Calculated properties

A Ca-on-Hf antisite defect in HfCa₂O₄ (Pbam) was studied in hybrid DFT (HSE06), where its transition level above valence band (-1/-2) equals 1.22 eV and its transition level below conduction band (-1/-2) equals 4.25 eV. Within r²SCAN+rVV10, AuLaBaTeS₂ (Cmcm) is found to have an energy above hull of 115 meV/atom, a cohesive energy of 4.88 eV/atom, a density of 6.18 g/cm³ and a formation energy with spin-orbit coupling of -1.723 eV/atom. CdMgTeSe (R3m) was studied in r²SCAN + spin-orbit coupling, where its undoped Seebeck coefficient (a, 900 K) equals -195 μV/K and its undoped Seebeck coefficient (c, 900 K) equals -821 μV/K. Within hybrid DFT (HSE06), the O vacancy in LiNbO3-type zinc metatitanate (R3c) is found to have a transition level above valence band (+2/0) of 3.37 eV, a transition level below conduction band (+2/0) of 1.20 eV, a transition level above valence band (0/-1) of 3.98 eV and a transition level below conduction band (0/-1) of 0.59 eV. Within r²SCAN+rVV10, SnBiP (C2/m) is found to have a reflectance (450 nm) of 65 %, a reflectance (550 nm) of 67 %, a reflectance (633 nm) of 70 % and a reflectance (650 nm) of 71 %. CuYbAs₂ (P4/nmm) was studied in DFT (r2SCAN), where its states at the Fermi level equals 0.79 per eV per atom. NpCdCa₂O₆ (R3) was studied in r²SCAN+U, where its electrons per atom (filled shells, O 2p) equals 4.9 and its band centre from the valence band top (filled shells, O 2p) equals -1.86 eV. A N-for-O substitution complexed with the O vacancy in cubic indium(III) oxide was studied in DFT (r2SCAN) (remark: the host may rearrange around N_O–v_O(+6); N_O–v_O(+6) may not be converged), where its metastable transition level above valence band (+6/+5) equals -0.29 eV.